r²SCAN+rVV10 run on Li2Tl2HfSe4 in P4_2/nnm finished: volume of the conventional unit cell = 487.4 Å³, number of atoms in the cell = 18
DFT-r2SCAN run on InGa2Al2P5 in Imm2 finished: unit cell volume (20 atoms) = 426.9 Å³, volume per atom = 21.34 Å³
DFT-PBE run on Sn3PtTe8 in P-3m1 finished: unit-cell volume (12 atoms) = 362.3 Å³, volume per atom = 30.20 Å³
PET-MAD-S 1.6+D3(BJ) (machine-learned potential) run on HfSe in I4_1md finished: unit cell volume = 152.5 Å³, number of atoms in the cell = 8, volume per atom = 19.07 Å³
PET-OMAD-S+D3(BJ) (machine-learned potential) run on AlIn2Ga9Se12 in P31m finished: unit-cell volume = 568.6 Å³, number of atoms in the cell = 24
DFT-r2SCAN run on Pd5C3Bi in P312 finished: unit cell volume (Z = 8) = 1031 Å³
PBE+D3 run on TiNiSb in F-43m finished: unit-cell volume = 202.6 Å³, number of formula units Z = 4
DFT-PBEsol run on VNi12Si3 in Im-3m finished: volume of the unit cell = 334.7 Å³, number of atoms in the cell = 32